Simulation summary

1. NaB₂AsO₆ [P3̄1c, trigonal]: DFT-r2SCAN energy of formation -2.1 eV/atom
2. Sb₂AlP₃ [I4̄m2, tetragonal]: DFT-PBEsol energy of formation 0.1 eV/atom
3. MgGeN₂ [Pmc2₁, orthorhombic]: DFT-HSE06 energy of formation -0.6 eV/atom
4. magnesium indium selenide MgIn₂Se₄ [Cmcm, orthorhombic]: r2SCAN+rVV10 energy of formation -0.9 eV/atom